Mg1 Pd1 Pt4 Sb1 [#123] ((001)-plane biaxial strain: +1.5%, cell clamped out of plane) was studied in PBEsol+DMFT, where its electronic specific-heat coefficient γ equals 5.439 mJ/(mol K²).

Within PBEsol+DMFT, Nb1 W2 [#65] is found to have an electronic specific-heat coefficient γ of 3.195 mJ/(mol K²).

Within PBEsol+DMFT, C1 N1 Ti2 [#36] is found to have an electronic specific-heat coefficient γ of 7.136 mJ/(mol K²).

Ge1 Rh2 Sn3 [#42] (cell parameters taken from Rh₂InSn₃) was studied in PBEsol+DMFT, where its electronic specific-heat coefficient γ equals 6.492 mJ/(mol K²).

Ge2 Nb2 Ta1 [#127] was studied in PBEsol+DMFT, where its electronic specific-heat coefficient γ equals 7.280 mJ/(mol K²).

cubic Laves phase ScCo₂ was studied in PBEsol+DMFT, where its electronic specific-heat coefficient γ equals 9.924 mJ/(mol K²). Experimentally, it has a Sommerfeld coefficient of 24.39 mJ/(mol K²) (MgCu2 type).

ZrTaRu [I4mm] was studied in PBEsol+DMFT, where its electronic specific-heat coefficient γ equals 2.799 mJ/(mol K²).

Nb4O5 [P42/nmc] (-2.4% biaxial strain in the (110) plane) was studied in PBEsol+DMFT, where its electronic specific-heat coefficient γ equals 4.338 mJ/(mol K²).

Co1 Ga1 Hf1 Rh1 [#216] was studied in PBEsol+DMFT, where its electronic specific-heat coefficient γ equals 21.324 mJ/(mol K²).

Hg1 Ni1 [#221] was studied in PBEsol+DMFT, where its electronic specific-heat coefficient γ equals 4.078 mJ/(mol K²).

Within PBEsol+DMFT, Co1 Ni4 Pd3 [#123] is found to have an electronic specific-heat coefficient γ of 149.36 mJ/(mol K²).

Within PBEsol+DMFT, an atomically thin sheet of Fe1 Nb1 S5 [#11] (1 ML) is found to have an electronic specific-heat coefficient γ of 23.625 mJ/(mol K²).

VFeCoGa [F-43m] (+0.8% uniaxial strain along [001]) was studied in PBEsol+DMFT, where its electronic specific-heat coefficient γ equals 25.956 mJ/(mol K²).

Within PBEsol+DMFT, VB3 [R-3m] (-1.6% uniaxial strain along [1-100]) is found to have an electronic specific-heat coefficient γ of 0.988 mJ/(mol K²).

Within PBEsol+DMFT, Ni3 Si1 [#225] is found to have an electronic specific-heat coefficient γ of 7.572 mJ/(mol K²).

Within PBEsol+DMFT, VSb2S6 [R3] is found to have an electronic specific-heat coefficient γ of 12.870 mJ/(mol K²).